Calculated properties

Within r²SCAN+rVV10 with HSE06 band edges, Pmn21 Cu2MgSiSe4(010) on F-43m ZnS(111)A is found to have a valence offset (film less substrate) of 0.585 eV and a conduction offset (film less substrate) of -0.702 eV.

Within DFT-r2SCAN, DyAsTe in Pnma is found to have a hole mass (along a) of 0.23 m_e, a hole mass (along b) of 0.36 m_e and a hole mass (along c) of 0.99 m_e.